Calculated properties

Sr2CuPd3P4 (P-4m2)
functional: DFT (r2SCAN)
lattice constant a: 4.282 angstrom
unit-cell edge length c: 9.776 angstrom
density: 6.316 g cm⁻³
avg. NN distance r_NN: 2.612 angstrom
d_min(P–first shell): 2.424 angstrom
first-shell P bond distance (max.): 2.493 angstrom

Y2O2(CN2) (P-3m1)
functional: r²SCAN+rVV10
bulk elastic modulus: 133 GPa

Co5Al4Ge (P4/mmm), (110) surface
functional: DFT (r2SCAN)
surface energy per unit area: 1.87 J m⁻²

Bi2Se2S (R-3m)
functional: HSE06 with spin–orbit coupling
electrical conductivity per relaxation time σ/τ of the undoped material at 300 K: 0.033 ×10¹⁸ per Ω m s
electrical conductivity per relaxation time σ/τ of the undoped material at 600 K: 0.35 ×10¹⁸ per Ω m s
electrical conductivity per relaxation time σ/τ of the undoped material at 900 K: 1.1 ×10¹⁸ per Ω m s

amorphous O66.67Ge33.33, phosphorus substituting for oxygen (PO)
functional: hybrid DFT (HSE06)
remark: this method missed its lab check; a learned potential made the glass; only 2 of 6 sites gave a value
std. dev. over sites, vertical level vs. VBM, +1 → 0: 0.13 eV

Ag2Mo3OSe6 (P-62m)
functional: DFT (r2SCAN)
electric field gradient V_zz at O: 13.6 ×10²¹ V/m²
asymmetry parameter η of the O EFG tensor: 0.00
magnitude of the O quadrupole coupling constant: 8.44 MHz
position of the highest-frequency peak in the oxygen NQR spectrum: 2.53 MHz

NiCu3 (P4/mmm)
functional: DFT (r2SCAN)
nearest-neighbour bond length d(Ni–Cu): 2.48 angstrom
Cu–Cu nearest-neighbor distance: 2.51 angstrom

Ba2CuAuO4 (P4/mmm), biaxially strained by -2% in the (100) plane
functional: hybrid DFT (HSE06)
remark: doubtful: the cells may be in different spin or electronic states, so their differences needn't come from the stated change
highest spin moment of any atom: 0.154 Bohr magnetons
energy difference ΔE with respect to the unstrained lattice: 17.49 meV/atom

CuZn(110) bonded to polar orthorhombic hafnia-structured ZrO2(110)
functional: r²SCAN+rVV10
film–substrate separation: 2.15 angstrom

andalusite (Al2SiO5), vacancy on the silicon sublattice (VSi)
functional: r²SCAN with HSE06 band edges
remark: further charges may be stable
E_ZPL (hole capture, initial charge -2): 3.50 eV
lattice relaxation energy for hole capture by the -2 charge state: 0.95 eV
average phonon energy for hole capture in charge state -2: 80 meV
lower bound to the Huang-Rhys S factor for hole capture at a centre in charge state -2: 11.8
classical barrier height E_b for nonradiative h⁺ capture at q = -2: 1.73 eV
luminescence band maximum for radiative capture of a hole by the defect with charge -2: 2.56 eV

NiS2O6 (R3)
functional: r²SCAN+U+rVV10
bulk elastic modulus: 28 GPa

CeOCl (P4/nmm), 600 K
functional: r²SCAN+U
lattice thermal conductivity: 2.6 W/m-K
isotopically pure lattice thermal conductivity: 2.6 W/m-K
polycrystalline lattice thermal conductivity (100 nm grain size): 2.2 W/m-K
lattice thermal diffusivity α_L: 1.2 mm²/s
volumetric specific heat at constant volume: 2.10 MJ/(m³ K)
heat-capacity-weighted anharmonic linewidth (% of frequency): 4.6

enargite-type Cu3SbS4
functional: r²SCAN with spin–orbit coupling
remark: The undoped crystal's own electrons and holes change the coefficient by 10 μV/K or more up to 10²⁰ per cm³ at 300 K, up to 10²⁰ at 600 K and up to 10²¹ at 900 K, and the second set's often at heavier doping and lower temperature too. Those values, of which some even have their sign reversed, hang on the gap, and on giving electrons and holes the same relaxation time. r2SCAN usually makes a gap too narrow. HSE06 gives these bands a gap of 0.49 eV
intrinsic S_aa(300 K): -124 μV/K
intrinsic S_aa(600 K): -110 μV/K
intrinsic S_aa(900 K): -78 μV/K
intrinsic S_bb(300 K): -85 μV/K
intrinsic S_bb(600 K): 7 μV/K
intrinsic S_bb(900 K): 66 μV/K

CsSnS3 (P-1), 300 K
functional: r²SCAN+rVV10
lattice thermal conductivity: 1.2 W/m-K
isotopically pure lattice thermal conductivity: 1.2 W/m-K
polycrystalline lattice thermal conductivity (100 nm grain size): 0.93 W/m-K
lattice thermal diffusivity α_L: 0.94 mm²/s
volumetric specific heat at constant volume: 1.27 MJ/(m³ K)
heat-capacity-weighted anharmonic linewidth (% of frequency): 3.7

Ba5Pt2O9 (P321), vacancy on the barium sublattice (VBa), crystallographic site 1a located at 0, 0, 0
functional: r²SCAN with HSE06 band edges
remark: further charges may be stable
unpaired-spin count for q = -1: 1
unpaired-spin count for q = -2: 0.00

LaUTiO6 (P-31c)
functional: hybrid DFT (HSE06)
calculated band gap: 3.34 eV

La3Zr7Ir4 (C2/m)
functional: DFT (r2SCAN)
⟨V_Bader⟩(La): 23.4 Å^3
⟨V_Bader⟩(Zr): 18.2 Å^3
⟨V_Bader⟩(Ir): 32.6 Å^3

Sc2Pt3Si5 (Cmc21)
functional: DFT (r2SCAN)
ratio of absorption cross-section to particle volume for a small sphere suspended in water at wavelengths of 400 to 700 nm: 9.9 μm²/μm³
ratio of absorption cross-section to particle volume for a small sphere suspended in water at wavelengths of 700 to 1350 nm: 3.7 μm²/μm³

Tl3YSb2Se6 (C2/m)
functional: r²SCAN+rVV10
mean atomic volume: 28.4 Å³ per atom

scheelite-type AgIO4
functional: DFT (r2SCAN)
static dielectric constant κ: 10.2

Y2NiB10 (Pbam)
functional: DFT (r2SCAN)
Drude plasma energy ħΩ_p: 3.15 eV
Fermi velocity v_F (rms): 4.80 ×10⁵ m/s
product of electrical resistivity ρ and carrier mean free path λ: 26.1 ×10⁻¹⁶ Ω m²
lowest Drude plasma frequency: 2.69 eV
maximum plasma energy ħω_p: 3.41 eV
resistivity–mean free path product along the best axis: 21.9 ×10⁻¹⁶ Ω m²

LaMgZnGe2 (I-4m2)
functional: DFT (r2SCAN)
unscreened Drude plasma frequency ħω_p: 4.75 eV
smallest principal value of unscreened ħω_p: 3.47 eV
first (lowest) plasmon energy: 13.86 eV
α_s (opaque sample): 44 %
VLT (10 nm film): 21 %
spectral width of the hyperbolic regime: 0.00 eV

PbBiFeMoO6F (Cc), (20-1) surface
functional: r²SCAN+rVV10
surface energy per unit area: 0.37 J m⁻²

MnP-type IrSi (Pnma), interstitial magnesium atom (Mg_i)
functional: DFT (r2SCAN)
remark: with the framework broken
single-atom magnesium binding energy in the host: -1.80 eV

W3Si4 (I4/mmm), (101) surface, ending in Si over W, Si, W, Si and W
functional: DFT (r2SCAN)
out-of-plane displacement of outer silicon atoms (positive away from the slab centre): -0.11 angstrom

CaYSbO (P4/nmm)
functional: DFT (r2SCAN)
mean atomic volume: 22.5 Å³ per atom

BiAlSe3 (Ama2)
functional: DFT (r2SCAN)
powder SHG coefficient: 13.4 pm/V
maximum second-order NLO coefficient d for co-polarized fundamental and SH waves: 20.0 pm/V
Miller's rule coefficient Δ: 0.047 pm/V

CsRbGeBr4 (I4mm), +2% biaxial strain in the (110) plane, other dimensions held
functional: DFT-PBEsol
minimum optical phonon frequency ω_min at the Γ point (imaginary modes negative): 19.24 cm⁻¹

YPtAl3 (Pnma)
functional: DFT (r2SCAN)
worst-axis ρ_0λ: 45.7 ×10⁻¹⁶ Ω m²

CaAlO(BO3) (Ccc2)
functional: DFT (r2SCAN)
bulk elastic modulus: 94 GPa

K2TaSBr5 (I4mm)
functional: DFT-PBEsol
remark: without LO-TO splitting
highest optical phonon frequency at Γ: 467 cm⁻¹

RbLaO2 (R3m)
functional: PET-MAD-S 1.6 (machine-learned potential)
minimum optical phonon frequency ω_min at the Γ point (imaginary modes negative): 47.03 cm⁻¹